First-principles data

According to r2SCAN0, C15 Ir2Nd has a conventional cell volume of 439.2 Å³ and a number of formula units Z of 8.

At the PET-OMat-S (machine-learned potential) level, orthorhombic Al4CoIrRh in Amm2, orthorhombic shows a unit cell volume of 202.1 Å³, a number of formula units Z of 2 and a volume per atom of 14.44 Å³.

At the r2SCAN level, hexagonal Co5Mn in P-62m, hexagonal (remark: doubtful) shows a unit cell volume (6 atoms) of 67.50 Å³.

At the r2SCAN level, orthorhombic Ce3Pd4Si4 in Immm, orthorhombic shows a cell volume V of 435.2 Å³, a number of formula units Z of 2 and a volume per atom of 19.78 Å³.

According to LDA+U, rhombohedral Cl2S2U in R-3m, rhombohedral has a unit cell volume (hexagonal axes, Z = 3) of 380.0 Å³ and a volume per atom of 25.33 Å³.

At the r2SCAN level, RaMnFe2O6 in Cm shows a unit-cell volume (Z = 2) of 292.2 Å³.

According to HSE06, cubic Fe5Hf in F-43m, cubic has a unit cell volume of 332.6 Å³ and a number of formula units Z of 4.

At the PBE level, monoclinic Al4AsNP2 in Pm, monoclinic shows a unit cell volume (8 atoms) of 148.0 Å³.

At the r2SCAN+D3(BJ)-ATM level, trigonal CdO4Zn3 in P3m1, trigonal shows a volume of the unit cell (8 atoms) of 101.8 Å³.

At the r2SCAN+U level, orthorhombic Cu2O3Ti in Pccm, orthorhombic shows a conventional cell volume (Z = 4) of 355.4 Å³ and a volume per atom of 14.81 Å³.

At the r2SCAN level, Fe4IrNiGe2 in P-4m2 (remark: doubtful: it relaxed to a cell whose proportions differ from the given one's by over 8%) shows a volume of the unit cell of 98.81 Å³ and a number of atoms in the cell of 8.

At the PBEsol level, hexagonal CoGaU in P-62m, hexagonal shows a volume of the conventional unit cell (Z = 3) of 141.5 Å³.

At the SCAN level, tetragonal indium(III) phosphide in P4/mmm, tetragonal shows a unit cell volume of 43.05 Å³, a number of formula units Z of 1 and a volume per atom of 21.53 Å³.

At the r2SCAN level, tetragonal GeSi3 in I-42d, tetragonal shows a unit-cell volume of 331.6 Å³ and a number of formula units Z of 4.

According to LDA, monoclinic K3Na3O2S in Cm, monoclinic has a unit cell volume (Z = 2) of 406.7 Å³ and a volume per atom of 22.59 Å³.

According to r2SCAN, orthorhombic CuGa2InLa in Imm2, orthorhombic has a unit-cell volume (10 atoms) of 206.4 Å³.

According to rev-vdW-DF2, orthorhombic BaCs2Se5Ti in Pnma, orthorhombic has a unit cell volume of 1366 Å³, a number of formula units Z of 4 and a volume per atom of 37.94 Å³.

According to MACE-MPA-0 (machine-learned potential), monoclinic AgLu2OP2 in C2/m, monoclinic has a unit cell volume of 426.0 Å³ and a number of atoms in the cell of 24.

At the r2SCAN level, monoclinic Br2FeI2Li in C2, monoclinic shows a cell volume V (12 atoms) of 434.7 Å³ and a volume per atom of 36.23 Å³.

According to HSE06, Na2CuSbSe4 in I-4 has a unit-cell volume (Z = 2) of 454.6 Å³.

At the PBEsol level, orthorhombic As3In5N2 in Imm2, orthorhombic shows a conventional cell volume (20 atoms) of 444.6 Å³.

At the PBE+D3(BJ) level, trigonal Sn3Te8Ti in P-3m1, trigonal shows a unit cell volume of 349.8 Å³, a number of atoms in the cell of 12 and a volume per atom of 29.15 Å³.

According to MACE-MPA-0+D3(BJ) (machine-learned potential), monoclinic CO8SiSn2 in C2, monoclinic (remark: doubtful: it relaxed to a cell whose proportions differ from the given one's by over 8%) has a volume of the unit cell (Z = 2) of 307.9 Å³ and a volume per atom of 12.83 Å³.

According to r2SCAN, tetragonal CaFH2Rb in P4/mmm, tetragonal has a unit-cell volume of 90.10 Å³ and a number of formula units Z of 1.